First-principles data

[r2SCAN meta-GGA] MoPt2 (space group No. 71): density ρ = 17.81 g/cm^3, ΔE vs. competing phases = -70 meV atom⁻¹, cohesive energy E_c = 6.05 eV/atom, DOS at E_F = 0.60 per eV per atom
[DD-RSH-CAM] Lu2WO6 (space group P2/c), interstitial H: E(+/0) - E_VBM = 4.32 eV, E_CBM - E(+/0) = 1.52 eV, E(0/-) - E_VBM = 5.41 eV, E_CBM - E(0/-) = 0.43 eV
[r2SCAN meta-GGA] Cr2NiRh6 (space group No. 12): DOS at E_F = 0.93 per eV per atom
[r2SCAN meta-GGA] CsHB2P2O9 (space group No. 14): m_e* along [101] = 0.52 m_0, electron effective mass along b = 0.53 m_0, electron effective mass m_e* at 16° to [10−1] = 0.55 m_0
[r²SCAN+rVV10] I-42d CdSnP2(110) deposited on P-4m2 InGaAs2(100) [zincblende (110)]: work of separation W_sep = 1.57 J/m2, distance between the closest film and substrate atoms = 2.35 Å, interface dipole energy = -0.03 eV
[r²SCAN+rVV10] BaCaS2 (space group R-3m), at 600 K: median mean free path of heat-carrying phonons = 13 nm, thermal-conductivity-weighted median phonon group velocity = 2.4 km s⁻¹, median relaxation time of heat-carrying phonons = 5.4 ps
[r2SCAN meta-GGA] YbNiAl (space group P-62m): plasma energy ħω_p along a = 2.6 eV, ω_p (E ∥ c) = 3.9 eV
[r²SCAN+rVV10] Y2SnI2 (space group No. 166): ab-plane effective electron mass = 0.24 m_0
[HSE06 hybrid DFT] Au2SbCuIn2 (space group No. 115) (remark: without LO-TO splitting): highest-frequency Γ mode without LO–TO splitting = 151 1/cm
[r²SCAN with HSE06's shift] amorphous Zn41In38Sn21 oxide (remark: a learned potential made the glass): index of refraction at 633 nm = 2.119
[r2SCAN meta-GGA] Ag2HgSnSe4 (space group No. 31), +3% uniaxial strain along [010], other dimensions held: average nearest-neighbor distance = 2.611 Å, min. Ag–1NN distance = 2.663 Å, largest Ag–ligand distance in the first coordination shell = 2.716 Å
[r2SCAN meta-GGA] CsEu(SO4)2 (space group No. 147): 3p orbital population per S atom (occupied states) = 1.2, band center ε_3p − E_VBM of occupied S states = -6.05 eV, 2p orbital population per O atom (occupied states) = 4.9, band center ε_2p − E_VBM of occupied O states = -2.71 eV
[r2SCAN meta-GGA] YPt2GaGe (space group P4/nmm): DOS at E_F with SOC = 0.44 per eV per atom
[r²SCAN+rVV10 and r²SCAN] GeS (space group Imm2): electron Fröhlich parameter α_e = 0.490, electron polaron binding energy E_p = 18 meV, electron polaron effective mass = 0.32 m_0, effective LO phonon energy ħω_LO = 37 meV
[HSE06 hybrid DFT] 4H-SiC (space group No. 186), Ni in an interstitial position (remark: further charges may be stable): no-phonon line energy for electron trapping by the defect in charge state +1 = 2.47 eV, reorganization energy for electron capture by the q = +1 defect = 0.39 eV, average phonon energy for electron capture in charge state +1 = 92 meV, lower bound on the Huang–Rhys factor S for electron capture in charge state +1 = 4.2, classical electron capture barrier for charge state +1 = 2.82 eV, E_em (radiative e⁻ capture, initial charge +1) = 2.09 eV
[r2SCAN meta-GGA] Ti2VIr (space group No. 131): magnetic moment per atom = 0.00 μB per atom